Computed values

cubic Sr2Si (space group Fm-3m)
functional: a fit to the RPA's screening (on r2SCAN's bands)
inverse screening length: 1.10 Å⁻¹

BiLaBa2O6 (space group Fm-3m)
functional: a fit to the RPA's screening (on r2SCAN's bands)
inverse screening length: 1.35 Å⁻¹

GaBa3GeH5 (space group R3m)
functional: a fit to the RPA's screening (on r2SCAN's bands)
inverse screening length: 1.13 Å⁻¹

rhombohedral cesium lead fluoride
functional: a fit to the RPA's screening (on r2SCAN's bands)
inverse screening length: 1.25 Å⁻¹

CaAl2P2 (space group P63/mmc)
functional: a fit to the RPA's screening (on r2SCAN's bands)
inverse screening length: 1.21 Å⁻¹

SrAgAs (space group P63/mmc)
functional: a fit to the RPA's screening (on r2SCAN's bands)
inverse screening length: 1.25 Å⁻¹

Cs2SiP2 (space group Ibam)
functional: a fit to the RPA's screening (on r2SCAN's bands)
inverse screening length: 1.14 Å⁻¹

AlInSiSe4 (space group I222)
functional: a fit to the RPA's screening (on r2SCAN's bands)
inverse screening length: 1.13 Å⁻¹

Ag2BaGeS4 (space group I-42m)
functional: a fit to the RPA's screening (on r2SCAN's bands)
inverse screening length: 1.28 Å⁻¹

Na6C4N4 (space group C2/m)
functional: a fit to the RPA's screening (on r2SCAN's bands)
inverse screening length: 1.28 Å⁻¹